According to GGA-PBEsol, V2Al3 [C2/m] (+2% uniaxial strain along [001], other dimensions held) has a lowest q = 0 optical phonon frequency ν_opt (minus sign if imaginary) of 184.4 cm^-1.
According to GGA-PBEsol, Zn₄IrCu [I4/mmm, #139] has a lowest q = 0 optical phonon frequency ν_opt (minus sign if imaginary) of 50.63 cm^-1.
At the r²SCAN level, Mg3STe2 [P-3m1] (+2% biaxial strain in the (10-10) plane, other dimensions held) shows a lowest q = 0 optical phonon frequency ν_opt (minus sign if imaginary) of 45.61 cm^-1.
According to PET-OMAD-S+D3(BJ) (machine-learned potential), Tl₃Ga₃SeS₂Te₃ [P1, #1] (under 1 GPa pressure) has a lowest q = 0 optical phonon frequency ν_opt (minus sign if imaginary) of 31.74 cm^-1.
At the r²SCAN level, VCr2 [Fd-3m] shows a lowest q = 0 optical phonon frequency ν_opt (minus sign if imaginary) of 215.8 cm^-1.
At the PET-OMAD-S (machine-learned potential) level, Zr₄PdAu [I422, #97] (fixed Zr₄PdCu cell) shows a lowest q = 0 optical phonon frequency ν_opt (minus sign if imaginary) of 64.21 cm^-1.
At the PET-OMat-S (machine-learned potential) level, Ti₄Bi₂Sb₅As [Amm2, #38] (biaxial ε∥ = -1.2%, (010) plane) shows a lowest q = 0 optical phonon frequency ν_opt (minus sign if imaginary) of 66.69 cm^-1.
At the MACE-MPA-0 (machine-learned potential) level, NbVFe [Imma, #74] shows a lowest q = 0 optical phonon frequency ν_opt (minus sign if imaginary) of 108.4 cm^-1.
According to HSE06, Cd2HfO4 [C2/m] (+2.25% biaxial strain in the (001) plane, other dimensions held) has a lowest q = 0 optical phonon frequency ν_opt (minus sign if imaginary) of 61.77 cm^-1.
At the HISS level, CaCd₂ZnSe₄ [R3m, #160] shows a lowest q = 0 optical phonon frequency ν_opt (minus sign if imaginary) of 21.20 cm^-1.
According to r²SCAN+D3(BJ), ZrPt2SSe5 [P3m1] (+0.75% uniaxial strain along [0001]) has a lowest q = 0 optical phonon frequency ν_opt (minus sign if imaginary) of 23.91 cm^-1.
At the r²SCAN level, TiO2-II [Pbcn] shows a lowest q = 0 optical phonon frequency ν_opt (minus sign if imaginary) of 147.4 cm^-1, a directionally averaged lattice thermal conductivity κL at 300 K of 7.681 W/mK and an isotropic average of the lattice thermal conductivity tensor at 300 K in the absence of isotopic disorder of 7.711 W/mK. Measurements on TiO2 (phase not stated) find a thermal conductivity of 8.8 W/(m K).
At the HSE06 level, KTlPb₂Br₆ [R3, #146] shows a lowest q = 0 optical phonon frequency ν_opt (minus sign if imaginary) of 32.38 cm^-1.
According to r²SCAN+D3(BJ)-ATM, wurtzite GaP [P63mc] (+0.75% biaxial strain in the (10-10) plane) has a lowest q = 0 optical phonon frequency ν_opt (minus sign if imaginary) of 82.11 cm^-1, a mean electronic dielectric constant ε∞ of 9.202 and a mean long-wavelength refractive index of 3.034. Experimentally, unstrained GaP (F-43m) has a refractive index of 3.31 (typical value). Experimentally, unstrained GaP (zincblende, F-43m) has an electronic permittivity of 9.036.
According to r²SCAN+rVV10, WHfSe₃Te [P3m1, #156] has a lowest q = 0 optical phonon frequency ν_opt (minus sign if imaginary) of 12.43 cm^-1.
According to GGA-PBEsol, Ta₃N₂ [R3̄c, #167] has a lowest q = 0 optical phonon frequency ν_opt (minus sign if imaginary) of 121.0 cm^-1, an ab-plane electron-phonon resistivity at 300 K of 41.71 μΩ cm, a ρc (phonon-limited, 300 K) of 36.99 μΩ cm, an EPC constant λ of 0.681 and an electronic mean free path ℓ at 300 K of 3.272 nm.
According to SevenNet-0 (machine-learned potential), Ge₇C [Cm, #8] (remark: doubtful: it relaxed to a cell whose proportions differ from the given one's by over 8%) has a lowest q = 0 optical phonon frequency ν_opt (minus sign if imaginary) of 48.27 cm^-1.
At the LDA level, calcium indate (CaIn₂O₄) [Fd3̄m, #227] shows a lowest q = 0 optical phonon frequency ν_opt (minus sign if imaginary) of 87.13 cm^-1.
At the HSE12s level, Zr₂MoAu [Fm3̄m, #225] shows a lowest q = 0 optical phonon frequency ν_opt (minus sign if imaginary) of 128.2 cm^-1.
At the GGA-PBEsol level, ZrRhP [F4̄3m, #216] shows a lowest q = 0 optical phonon frequency ν_opt (minus sign if imaginary) of 238.7 cm^-1, a mean electronic dielectric constant ε∞ of 15.92, a directionally averaged lattice thermal conductivity κL at 300 K of 19.29 W/mK, an isotropic average of the lattice thermal conductivity tensor at 300 K in the absence of isotopic disorder of 19.78 W/mK, a mean long-wavelength refractive index of 3.990 and an optical birefringence (extraordinary minus ordinary) of 0.000.
According to HSE06, Mg₂Pd₃As [R3̄m, #166] has a lowest q = 0 optical phonon frequency ν_opt (minus sign if imaginary) of -65.18 cm^-1.
At the MACE-MPA-0 (machine-learned potential) level, Y₆NbO₁₂ [R3̄, #148] shows a lowest q = 0 optical phonon frequency ν_opt (minus sign if imaginary) of 102.7 cm^-1.
At the GGA-PBEsol level, Ag₂CdZrS₄ [I4̄2m, #121] shows a lowest q = 0 optical phonon frequency ν_opt (minus sign if imaginary) of 30.27 cm^-1.
According to MACE-MPA-0 (machine-learned potential), Ge₆SiC [R3m, #160] (uniaxial strain ∥ [0001]: +0.5%) has a lowest q = 0 optical phonon frequency ν_opt (minus sign if imaginary) of 48.51 cm^-1.